## orthorhombic Ni9Ge (space group Cmmm), double counting: fixed, bands: pbesol, kelvin: 600
PBEsol+DMFT at 600 K with a fixed double counting, paramagnetic results
DMFT gap in the paramagnetic phase: 0.0 eV
correlation-induced mass enhancement calculated with DMFT: 1.87
electronic specific heat coefficient γ per formula unit from dynamical mean-field theory: 94.8 mJ/(mol K²)
DMFT long-time local moment along one axis in the paramagnetic state, maximum over sites: 0.30 Bohr magnetons
largest instantaneous local magnetic moment along one axis from DMFT: 1.04 Bohr magnetons

## tetragonal ZnCoMg (space group P4122), double counting: fixed, bands: r2scan, kelvin: 600
r2SCAN+DMFT at 600 K with a fixed double counting, paramagnetic results
DMFT gap in the paramagnetic phase: 0.0 eV
correlation-induced mass enhancement calculated with DMFT: 1.50
electronic specific heat coefficient γ per formula unit from dynamical mean-field theory: 8.1 mJ/(mol K²)
DMFT long-time local moment along one axis in the paramagnetic state, maximum over sites: 0.30 Bohr magnetons
largest instantaneous local magnetic moment along one axis from DMFT: 1.36 Bohr magnetons

## Lu2Fe4GeSiC2 (space group Pmma)
PBEsol+DMFT at 600 K with a fixed double counting, paramagnetic results
DMFT gap in the paramagnetic phase: 0.0 eV
correlation-induced mass enhancement calculated with DMFT: 1.97
electronic specific heat coefficient γ per formula unit from dynamical mean-field theory: 65.6 mJ/(mol K²)
largest instantaneous local magnetic moment along one axis from DMFT: 1.85 Bohr magnetons
DMFT long-time local moment along one axis in the paramagnetic state, maximum over sites: 0.70 Bohr magnetons

## trigonal Cr9Te (space group P-3m1), double counting: fixed, bands: r2scan, kelvin: 600
r2SCAN+DMFT at 600 K with a fixed double counting, paramagnetic results
DMFT gap in the paramagnetic phase: 0.0 eV
correlation-induced mass enhancement calculated with DMFT: 1.35
electronic specific heat coefficient γ per formula unit from dynamical mean-field theory: 26.8 mJ/(mol K²)
DMFT long-time local moment along one axis in the paramagnetic state, maximum over sites: 0.62 Bohr magnetons
largest instantaneous local magnetic moment along one axis from DMFT: 2.23 Bohr magnetons